tetragonal Ni4Y2GeP3 (P-4m2) by r²SCAN → average net Bader charge per Y atom 1.76 e, average net Bader charge per Ni atom -0.22 e, average net Bader charge per Ge atom -0.04 e, average net Bader charge per P atom -0.87 e
MnAu6Zn8 (R-3) by r²SCAN → average net Bader charge per Mn atom 0.97 e, average net Bader charge per Au atom -0.87 e, average net Bader charge per Zn atom 0.53 e
monoclinic C7H5ClN4O (P2_1/c) by r2SCAN+rVV10 → average net Bader charge per C atom 0.21 e, average net Bader charge per H atom 0.09 e, average net Bader charge per O atom -0.55 e, average net Bader charge per N atom -0.33 e, average net Bader charge per Cl atom -0.06 e
monoclinic RhNiAg2F8 (P2/m) by r2SCAN+U → average net Bader charge per Ag atom 1.02 e, average net Bader charge per Ni atom 1.51 e, average net Bader charge per Rh atom 1.74 e, average net Bader charge per F atom -0.66 e
K3Na2TlBr6 (C2/m) by r2SCAN+rVV10 → average net Bader charge per K atom 0.83 e, average net Bader charge per Na atom 0.88 e, average net Bader charge per Tl atom 0.64 e, average net Bader charge per Br atom -0.82 e
Zr6IrZn3 (P21/m) by r²SCAN → average net Bader charge per Zr atom 0.96 e, average net Bader charge per Ir atom -2.35 e, average net Bader charge per Zn atom -1.14 e
Y2Fe3Al9 (Cmcm) by r²SCAN → average net Bader charge per Y atom 1.49 e, average net Bader charge per Fe atom -2.49 e, average net Bader charge per Al atom 0.50 e
rhombohedral PtPd2Ba (R-3m) by r²SCAN → average net Bader charge per Ba atom 1.24 e, average net Bader charge per Pd atom -0.33 e, average net Bader charge per Pt atom -0.59 e
cubic Zr3HfN (Pm-3m) by r²SCAN → average net Bader charge per Hf atom -0.55 e, average net Bader charge per Zr atom 0.86 e, average net Bader charge per N atom -2.02 e
CaLaCu3 (Cmcm) by r²SCAN → average net Bader charge per Ca atom 1.28 e, average net Bader charge per La atom 1.43 e, average net Bader charge per Cu atom -0.91 e
cubic Sr4As (Pm-3m) by r2SCAN+rVV10 → average net Bader charge per Sr atom 0.56 e, average net Bader charge per As atom -2.22 e
monoclinic RuLaO4F (C2/m) by r²SCAN → average net Bader charge per La atom 2.32 e, average net Bader charge per Ru atom 2.16 e, average net Bader charge per O atom -0.93 e, average net Bader charge per F atom -0.78 e
trigonal CaTlIO6 (P-31c) by r²SCAN → average net Bader charge per Tl atom 1.69 e, average net Bader charge per Ca atom 1.69 e, average net Bader charge per I atom 3.63 e, average net Bader charge per O atom -1.17 e
tetragonal In4Ag8Ba (I4/mmm) by r²SCAN → average net Bader charge per Ba atom 1.25 e, average net Bader charge per Ag atom -0.23 e, average net Bader charge per In atom 0.15 e
tetragonal Pt9ZrY2 (P4/mmm) by r²SCAN → average net Bader charge per Y atom 1.80 e, average net Bader charge per Zr atom 1.96 e, average net Bader charge per Pt atom -0.62 e
cubic NpO2 (neptunia) (Fm-3m) by r2SCAN+U → average net Bader charge per Np atom 2.57 e, average net Bader charge per O atom -1.28 e
monoclinic MnAgCl5 (Cc) by r2SCAN+U+rVV10 → average net Bader charge per Ag atom 0.85 e, average net Bader charge per Mn atom 1.59 e, average net Bader charge per Cl atom -0.49 e
orthorhombic Nb2Cs5S4Br9 (Immm) by r2SCAN+rVV10 → average net Bader charge per Cs atom 0.84 e, average net Bader charge per Nb atom 1.79 e, average net Bader charge per S atom -0.40 e, average net Bader charge per Br atom -0.69 e
rhombohedral Fe2Nd5B6 (R-3m) by r²SCAN → average net Bader charge per Nd atom 0.83 e, average net Bader charge per Fe atom -0.29 e, average net Bader charge per B atom -0.56 e
tetragonal AlInZrSc (P4mm) by r²SCAN → average net Bader charge per Sc atom 1.23 e, average net Bader charge per Zr atom 0.81 e, average net Bader charge per In atom -0.96 e, average net Bader charge per Al atom -1.08 e
C18H34MgN4O14 (P-1) by r2SCAN+rVV10 → average net Bader charge per N atom -1.37 e, average net Bader charge per H atom 0.35 e, average net Bader charge per Mg atom 1.78 e, average net Bader charge per C atom 0.55 e, average net Bader charge per O atom -1.30 e
tetragonal AuRb4O4 (I4/m) by r²SCAN → average net Bader charge per Rb atom 0.83 e, average net Bader charge per Au atom 1.09 e, average net Bader charge per O atom -1.10 e
monoclinic RuSe2 (ruthenium diselenide) (C2/m) by r2SCAN+rVV10 → average net Bader charge per Ru atom 0.47 e, average net Bader charge per Se atom -0.23 e
Au2PdGa (Fmmm) by r²SCAN → average net Bader charge per Au atom -0.33 e, average net Bader charge per Pd atom -0.12 e, average net Bader charge per Ga atom 0.77 e